First-principles data

We ran r2SCAN on Hf2Ta2Rh (I4/mmm) and found that its unit-cell volume is 183.1 Å³ and its number of formula units Z is 2.
We ran PBE on Zr2Nb3N5 (R-3m) and found that its cell volume (hexagonal axes) is 339.1 Å³ and its number of formula units Z is 3.
We ran GFN1-xTB (tight binding) on ordered Si0.375Ge0.625 (Cm) and found that its unit-cell volume (16 atoms) is 374.9 Å³.
We ran r2SCAN on AgGe2Si21O48 (P1) and found that its volume of the conventional unit cell is 925.9 Å³ and its number of formula units Z is 1.
We ran r2SCAN on Y3Au4Ga4 (Immm) and found that its cell volume V (22 atoms) is 446.8 Å³.
We ran r2SCAN on K2Cu2TeO6 (C2/m) and found that its unit cell volume (22 atoms) is 314.8 Å³.
We ran r2SCAN on Ca3BeSiN4 (C2) and found that its conventional cell volume (36 atoms) is 434.9 Å³.
When Sr5V3O12(O2) (P6_3/m) is calculated with r2SCAN, the volume of the unit cell (Z = 2) is 648.6 Å³.
We ran PBE on Tb5Fe2Si (I4/mcm) and found that its volume of the conventional unit cell is 749.1 Å³ and its number of atoms in the cell is 32.
When PdCu2 (C2/m) is calculated with r2SCAN, the volume of the unit cell (12 atoms) is 152.4 Å³.
We ran PBEsol on AgAuSn (I4mm) and found that its unit cell volume is 115.6 Å³ and its number of formula units Z is 2.
When Ca10AlTi8TaSi10O50 (P-1) is calculated with r²SCAN+U, the cell volume is 920.8 Å³ and the number of formula units Z is 1.
We ran r2SCAN on Sc2Mo4Ga3C3 (C2/c) and found that its volume of the unit cell is 673.4 Å³ and its number of atoms in the cell is 48.
When LiLa (P4/mmm) is calculated with PBEsol, the unit-cell volume is 55.51 Å³, the number of formula units Z is 1 and the volume per atom is 27.75 Å³.
When TlAlIrO6 (P-31c) is calculated with r2SCAN, the volume of the conventional unit cell (Z = 2) is 207.2 Å³.
When NiAs-type PtPb is calculated with r²SCANh, the cell volume V is 88.20 Å³ and the number of atoms in the cell is 4.
When BaCu2GeS4 (P3_121) is calculated with B3LYP, the cell volume is 555.4 Å³ and the number of formula units Z is 3.
We ran CHGNet 0.3.0 (machine-learned potential) on NaLi2CuTiSe4 (P-42m) and found that its unit-cell volume is 228.7 Å³ and its number of formula units Z is 1.
When VW3S7Te (P3m1) is calculated with HSE06+D3(BJ), the volume of the unit cell (12 atoms) is 208.2 Å³.
We ran PBE+D3(BJ) on LaAlGe (lanthanum aluminum germanide) (I4_1md) and found that its unit cell volume is 274.6 Å³, its number of atoms in the cell is 12 and its volume per atom is 22.88 Å³.
When C10H24Br6Ga2P2 (P-1) is calculated with r²SCAN+rVV10, the cell volume V (Z = 1) is 561.9 Å³.
When ordered RuSe1.5S0.5 (P2_1) is calculated with r²SCAN+rVV10, the cell volume is 202.4 Å³ and the number of atoms in the cell is 12.
We ran PBEsol on V2CuS4 (Imm2) and found that its cell volume is 244.4 Å³, its number of formula units Z is 2 and its volume per atom is 17.46 Å³.
When YGa2 (P6/mmm) is calculated with PBE, the cell volume (3 atoms) is 63.47 Å³ and the volume per atom is 21.16 Å³.
When Li2NiAlO4 (P2/m) is calculated with r²SCAN+U, the unit-cell volume is 65.60 Å³ and the number of formula units Z is 1.
When rock-salt calcium selenide is calculated with vdW-DF-C09, the cell volume V (Z = 4) is 202.6 Å³.
We ran r²SCAN+U on SrCeI4 (C2/c) and found that its unit cell volume is 962.4 Å³, its number of formula units Z is 4 and its volume per atom is 40.10 Å³.
We ran r²SCAN+U on RbCuGaF6 (C2) and found that its unit cell volume is 290.9 Å³ and its number of atoms in the cell is 18.
We ran PBE+D3(BJ) on Bi3InS3Se3 (R3m) and found that its unit cell volume (hexagonal axes, Z = 3) is 780.2 Å³ and its volume per atom is 26.01 Å³.
We ran PBEsol on Cd6Zn2Se5Te3 (P3m1) and found that its volume of the conventional unit cell (16 atoms) is 460.9 Å³.
When BaAgInGa2 (Imm2) is calculated with LDA, the unit cell volume is 229.8 Å³ and the number of formula units Z is 2.
When Li4AuInSn2 (R-3m) is calculated with PBEsol, the unit-cell volume (hexagonal axes) is 418.8 Å³ and the number of atoms in the cell is 24.